Immm Ti3B4(001) on R-3m YOF(0001) by r²SCAN+rVV10 with HSE06 band edges (remark: this method failed a lab check: a barrier's change between two metals on one substrate) -> n-SBH 1.11 eV, p-SBH 5.55 eV
CaNbSbO6 (space group Cm) by PBEsol -> softest optical mode frequency at q = 0 (negative if unstable) 129.5 cm⁻¹, direction-averaged optical dielectric constant 4.111, long-wavelength refractive index n$_∞$ averaged over polarisation directions 2.027
monoclinic ZrTiNb$_4$ (space group P2/m) by r2SCAN -> g(E$_F$) 1.30 per eV per atom
orthorhombic NbVO$_4$ (space group Pmc2$_1$) by PBEsol -> electronic density of states near the Fermi level (within about 0.4 eV) 0.552 states/eV per atom, degree of spin polarisation around E$_F$ 77.92 %, largest single-site spin moment (m$_{max}$) 1.359 Bohr magnetons
tetragonal V$_2$MnFe (space group P4/mmm) by r2SCAN -> electron occupation of the 3d subshell per vanadium atom 3.9, centroid of the occupied V 3d PDOS (E$_F$ = 0) -2.15 eV, electron occupation of the 3d subshell per manganese atom 5.8, centroid of the occupied Mn 3d PDOS (E$_F$ = 0) -2.68 eV, electron occupation of the 3d subshell per iron atom 6.7, centroid of the occupied Fe 3d PDOS (E$_F$ = 0) -3.24 eV
orthorhombic BaY$_2$Te$_4$ (space group Cmcm), T = 300 K by r²SCAN+rVV10 -> lattice thermal conductivity (κ$_l$) along [100] 1.8 W m-1 K-1, κ$_L$ along b 1.1 W m-1 K-1, LTC along the c-axis 0.93 W m-1 K-1
tetragonal Cs$_5$AsP$_4$S$_{12}$ (space group P4$_2$/m) by r²SCAN+rVV10 -> formation enthalpy -0.91 eV/atom
tetragonal Ba$_2$Au$_3$Zn$_4$Sn (space group P$\bar{4}$m2) by r2SCAN -> volume-specific absorption cross-section σ$_{abs}$/V of a small sphere in H₂O (400–700 nm) 20 μm²/μm³, volume-specific absorption cross-section σ$_{abs}$/V of a small sphere in H₂O (700–1350 nm) 4.5 μm²/μm³
GeSbTe3 (space group R-3) by r²SCAN+rVV10 -> rate of change of the band gap with pressure -87.7 meV/GPa, computed band gap volume deformation potential 1.94 eV, computed logarithmic volume derivative of the minimum direct bandgap 3.04 eV, hydrostatic bulk modulus 22.2 GPa
NaAs (space group P21/c) by r2SCAN -> elastic tensor component C$_{11}$ 49.1 GPa, elastic tensor component C$_{12}$ 18.9 GPa, elastic tensor component C$_{13}$ 16.5 GPa, elastic tensor component C$_{22}$ 55.3 GPa, elastic tensor component C$_{23}$ 16.5 GPa, elastic tensor component C$_{33}$ 48.4 GPa
monoclinic AgCd$_2$GaSe$_4$ (space group Pm) by r²SCAN+SOC (remark: The undoped crystal's own electrons and holes change the coefficient by 10 μV/K or more up to 10²⁰ per cm³ at 300 K, up to 10²⁰ at 600 K and up to 10²⁰ at 900 K, and the second set's often at heavier doping and lower temperature too. Those values, of which some even have their sign reversed, hang on the gap, and on giving electrons and holes the same relaxation time. r2SCAN usually makes a gap too narrow. HSE06 gives these bands a gap of 0.02 eV) -> ratio of electrical conductivity to relaxation time along the highest-conductivity axis at 300 K without doping 5.6 ×10¹⁸ per Ω m s, ratio of electrical conductivity to relaxation time along the highest-conductivity axis at 600 K without doping 13 ×10¹⁸ per Ω m s, ratio of electrical conductivity to relaxation time along the highest-conductivity axis at 900 K without doping 22 ×10¹⁸ per Ω m s, electrical conductivity divided by relaxation time (undoped, second-best conducting axis, 300 K) 2.4 ×10¹⁸ per Ω m s, electrical conductivity divided by relaxation time (undoped, second-best conducting axis, 600 K) 5.4 ×10¹⁸ per Ω m s, electrical conductivity divided by relaxation time (undoped, second-best conducting axis, 900 K) 8.1 ×10¹⁸ per Ω m s
tetragonal Ti$_2$AgAu (space group P4mm) by r2SCAN -> unscreened Drude ħω_p 3.85 eV, lowest unscreened intraband plasma energy over electric-field directions 2.89 eV, lowest plasmon energy 12.25 eV, plasmonic figure of merit −ε′/ε″ at 633 nm 0.17, solar absorptance at zero transmittance 43 %, daylight transmission at 10 nm thickness 20 %
rhombohedral magnesium cyanamide (space group R$\bar{3}$m), [0001] axis strained uniaxially by -1% by G0W0+BSE -> binding energy E$_{bind}$ of the lowest momentum-direct exciton 1.303 eV, n at 589 nm including e–h interaction 1.901
tetragonal Au$_2$AgGe (space group P4/mmm) by r2SCAN -> electron occupation of the 5d subshell per gold atom 9.7, centroid of the occupied Au 5d PDOS (E$_F$ = 0) -4.53 eV, electron occupation of the 4d subshell per silver atom 9.8, centroid of the occupied Ag 4d PDOS (E$_F$ = 0) -4.73 eV, electron occupation of the 4s subshell per germanium atom 1.8, centroid of the occupied Ge 4s PDOS (E$_F$ = 0) -7.92 eV
monoclinic ZrVSi$_2$O$_7$ (space group C2) by r²SCAN+U -> formation enthalpy -3.12 eV/atom
silicon, S–C defect pair (S$_\text{Si}$–C$_\text{Si}$) by HSE06 (remark: shallow levels aren't counted) -> most positive stable charge state 1 e, most negative stable charge state 0 e